Q: What does r²SCAN+D3(BJ) give for W2MoS2Se2Te2 in P3m1, #156?
A: The optical transition energy (median) is 3.763 eV.

Task: estimate the mTASK result for P3O4Br in P4/mmm, #123.
Answer: optical transition energy (median) 4.468 eV

Task: estimate the HSE06 hybrid DFT result for CsRbC2N2 in Pc, #7 (superlattice with 2/2 periodicity).
Answer: optical transition energy (median) 12.34 eV

Task: estimate the r²SCAN+rVV10 result for As4Se2S3 in C2/c (-2.4% uniaxial strain along [100]).
Answer: optical transition energy (median) 3.940 eV

Q: What does r2SCAN meta-GGA give for Ru2OsP12 in P1, #1?
A: The optical transition energy (median) is 4.422 eV and the excess enthalpy over a mechanical mixture of P-1 OsP4 and P-1 RuP4 is 0.680 meV per atom.

Task: estimate the HSE06 hybrid DFT result for CaMgPN3 in Cm, #8 (superlattice with 1/1 periodicity).
Answer: optical transition energy (median) 9.656 eV

Task: estimate the rev-vdW-DF2 result for GaCl3 in P-1, #2.
Answer: optical transition energy (median) 8.829 eV